DFT results

At the DFT-r2SCAN level, tetragonal Be4KP3 [No. 123] shows a mh (∥ ab) of 0.28 m₀ and a c-axis hole mass mh,c of 21 m₀.

At the DFT-r2SCAN level, a neutral P-on-Ga antisite (next to 4 As) in InGa4P2As3 [I-4m2] (50-atom cell, from the pure elements) (remark: doubtful) shows an energy of formation of 2.85 eV.

At the DFT-r2SCAN level, monoclinic Al11Mg17Si [No. 8] shows a g(EF) of 0.32 per eV per atom.

At the r2SCAN+DMFT at 600 K with a fixed double counting level, orthorhombic CaCo3Si2 [No. 74] shows a DMFT magnetic-ion character of the band-edge states (lesser of the two edge values, 0 if there is no gap or a broad band defines it) of 0.00 %.

According to BEEF-vdW, wittichenite (BiCu3S3) has a formation energy per atom of -0.23 eV per atom. As measured, it has a formation enthalpy of -0.3108 eV/atom (298 K, EMF).

At the DFT-HSE06 level, the Se 3d5/2 core level of trigonal PtSSe [No. 156] shows a binding energy relative to the valence band maximum of 53.87 eV.

At the r2SCAN+U level, MnB2S4O16 [P21/c] shows a modulus of rigidity (G) of 20.3 GPa, an elastic modulus (E) of 52.6 GPa, a Poisson's ratio of 0.29, a crystallographic density Dx of 2.71 g/cm3, a hydrostatic bulk modulus of 31.8 GPa and an elastic anisotropy (universal index) of 4.5.

At the DFT-r2SCAN level, rhombohedral CrF3 [No. 167] shows a percentage of the positive CTE contribution offset by negative-Grüneisen modes at 300 K (r2SCAN) of 0.00 %, an αV/3 at 300 K (r2SCAN, full QHA) of 19.9 10⁻⁶/K and a thermoelastic relaxation strength ΔTE (r²SCAN, T = 300 K) of 10.16 parts per thousand.